compound, symmetry, system, theory, remark, result, measured
β-boron oxide, -, -, r²SCAN shifted to the HSE06 gap, -, refractive index na at 589 nm 1.68; refractive index at 589 nm for light polarized along b 1.66; refractive index n in the crystallographic c direction at λ = 589 nm 1.67, "B2O3 (phase not stated): refractive index = 1.648 (at 589 nm, in the basal plane), refractive index = 1.615 (at 589 nm, along c)"
W(N3)6, P-3, (0001) surface, r²SCAN+rVV10, perhaps lowered by a distortion, specific surface energy 0.1 J m⁻², -
CsGeSbI₆, "P312, trigonal", -, SevenNet-0 (machine-learned potential), -, bulk modulus B0 7 GPa, -
AgCuAl2S4, I-42m, "+1.5% biaxial strain in the (001) plane, other dimensions held", HSE, -, effective mass of electrons 0.24 m₀, -
Ca2PdGa12, P4/mmm, -, r²SCAN, -, EFG tensor eigenvalue Vzz for Ca 0.69 ×10²¹ V/m²; EFG asymmetry parameter η at the Ca site 0.00; absolute value of eQV_zz/h at the calcium nucleus 0.676 MHz; highest pure quadrupole resonance frequency of calcium 0.145 MHz, -
Y4Si2O7S3, I41/amd, electrons, r²SCAN + SOC, -, Seebeck coefficient S at T = 300 K and doping concentration 1e+18 cm⁻³ -556 μV/K; Seebeck coefficient S at T = 300 K and doping concentration 1e+19 cm⁻³ -359 μV/K; Seebeck coefficient S at T = 300 K and doping concentration 1e+20 cm⁻³ -172 μV/K, -
NiCuBe6, Fm-3m, -, r²SCAN, -, formation energy per atom -0.1 eV/atom, -
Al₈Fe₄Sc, "I4/mmm, tetragonal", -, GGA-PBEsol, -, plasma frequency of the majority-spin carriers 2.6 eV; majority-spin electronic density of states N_↑(EF) 0.20 per eV per atom; e–ph coupling parameter λ_maj of majority-spin electrons 0.21; transport EPC parameter in the majority spin channel 0.22; plasma frequency of the minority-spin carriers 2.2 eV; minority-spin density of states at the Fermi level 0.32 per eV per atom, -
B1 tantalum carbide (110) surface, -, TaC termination above TaC, r²SCAN, -, specific surface energy 3.4 J m⁻², TaC (phase not stated): mean surface energy = 1.29 J/m² (1373 K)
Ta₂MgO₅, "Cmc2₁, orthorhombic", -, r²SCAN, -, formation energy per atom -3.0 eV/atom, -
silver orthosilicate (Ag₄SiO₄), "P4₂/n, tetragonal", Ag-site Sr, r²SCAN with HSE06 band edges, further charges may be stable, E(+1/-1) - E_VBM 1.68 eV; E_CBM - E(+1/-1) 0.17 eV, -
Gd3Al5O12, Ia-3d, on the lattice of Gd3Ga5O12, HSE, -, magnetic moment 1.1 Bohr magnetons per atom, -
boron monoselenide (BSe), "P-3m1, trigonal", -, rev-vdW-DF2, -, formation energy per atom -0.2 eV/atom, -
MoCoCa₂O₆, "I4/m, tetragonal", -, LDA, -, magnetic moment 0.3 Bohr magnetons per atom, -
AlCoLa, "Pbcm, orthorhombic", "Co-site Ir, 1 in 8", r²SCAN-L, doubtful: it includes the strain energy of another functional's geometry, ΔE_sub -1.5 eV, -
PaCuBa₂S₅, "Cmc2₁, orthorhombic", -, r²SCAN+rVV10, -, mean atoms-in-molecules (AIM) charge on Ba 1.47 e; mean atoms-in-molecules (AIM) charge on Cu 0.48 e; mean atoms-in-molecules (AIM) charge on Pa 2.29 e; mean atoms-in-molecules (AIM) charge on S -1.14 e, -